Simulation summary

Formula	Symmetry	Method	Result
Ag$_5$H$_4$F	No. 12	DFT (r2SCAN)	volume of the unit cell (20 atoms) 233.1 Å³
La$_2$Sb	No. 139	PET-MAD-S 1.6 (machine-learned potential)	volume of the unit cell (12 atoms) 393.9 Å³
SnRu$_5$Hf$_4$	No. 123	DFT (r2SCAN)	volume of the unit cell (Z = 1) 167.5 Å³; volume per atom 16.75 Å³
Ga$_4$Ni$_2$ScLu	No. 38	PET-OMat-S (machine-learned potential)	volume of the unit cell 259.1 Å³; number of formula units Z 2; volume per atom 16.19 Å³
InZr$_6$Si	No. 200	rSCAN	volume of the unit cell (Z = 1) 170.1 Å³
TiZrO$_4$	No. 141	DFT (PBE)	volume of the unit cell 301.5 Å³; number of atoms in the cell 24
Mo$_4$W$_4$V$_3$	No. 139	DFT (r2SCAN)	volume of the unit cell (Z = 2) 331.3 Å³
TiNb$_4$Ta$_3$C$_4$	No. 156	DFT (PBEsol)	volume of the unit cell (12 atoms) 163.1 Å³; volume per atom 13.59 Å³
KCu4Ga2	R-3m	r²SCAN+rVV10	volume of the unit cell (hexagonal axes) 377.6 Å³; number of formula units Z 3
Au$_2$RuY$_3$	No. 123	PET-OMat-S (machine-learned potential)	volume of the unit cell (6 atoms) 132.6 Å³
NiVSi	No. 216	DFT (PBEsol)	volume of the unit cell 159.2 Å³; number of atoms in the cell 12
LiPtGa2	Fm-3m	DFT (PBEsol)	volume of the unit cell 227.6 Å³; number of atoms in the cell 16
Sb$_2$AsP$_9$	No. 1	optB88-vdW	volume of the unit cell 269.4 Å³; number of formula units Z 1
Rb2KFeF6	Fm-3m	PBE+U	volume of the unit cell (Z = 4) 736.4 Å³
2H-SiC	P63mc	DFT (PBEsol)	volume of the unit cell 41.36 Å³; number of formula units Z 2
PbGa$_4$Zn$_3$Sr$_2$	No. 115	DFT (r2SCAN)	volume of the unit cell (10 atoms) 218.6 Å³
Ir2Si	P-62m	SevenNet-0 (machine-learned potential)	volume of the unit cell (Z = 3) 126.4 Å³; volume per atom 14.04 Å³
face-centered cubic Pt	-	WC	volume of the unit cell 60.73 Å³; number of atoms in the cell 4
Sn$_8$CuAu	No. 21	PET-MAD-S 1.6 (machine-learned potential)	volume of the unit cell (Z = 2) 496.0 Å³; volume per atom 24.80 Å³
GaRb$_3$F$_6$	No. 225	DFT (r2SCAN)	volume of the unit cell (40 atoms) 730.8 Å³
Ga$_2$Li$_2$SSe$_3$	No. 5	DFT (r2SCAN)	volume of the unit cell (16 atoms) 359.2 Å³
orthorhombic TaCs2O2N	#63	DFT (r2SCAN)	volume of the unit cell (Z = 4) 513.6 Å³
NiMgO$_2$	No. 47	rigid-ion Morse (force field)	volume of the unit cell 37.42 Å³; number of atoms in the cell 4
NbAs	I41md	PET-MAD-S 1.6 (machine-learned potential)	volume of the unit cell 140.4 Å³; number of atoms in the cell 8
Pd$_8$VTa$_2$	No. 12	DFT (r2SCAN)	volume of the unit cell (Z = 2) 337.3 Å³
tetragonal NbHfO4	#119	SevenNet-l3i5 (machine-learned potential)	volume of the unit cell 167.8 Å³; number of formula units Z 2
Si$_3$H	No. 164	rev-vdW-DF2	volume of the unit cell (8 atoms) 145.4 Å³
Mo$_2$RuTe$_4$	No. 2	r²SCAN+rVV10	volume of the unit cell 352.7 Å³; number of atoms in the cell 14
K2NiO3	Pnma	r²SCAN+U	volume of the unit cell (Z = 4) 337.2 Å³
B20 RhGe	-	DFT (r2SCAN)	volume of the unit cell (Z = 4) 118.1 Å³
AgSbSe	No. 62	DFT (r2SCAN)	volume of the unit cell (12 atoms) 354.4 Å³
CuLa$_2$O$_3$F$_2$	No. 66	DFT (r2SCAN)	volume of the unit cell 422.1 Å³; number of atoms in the cell 32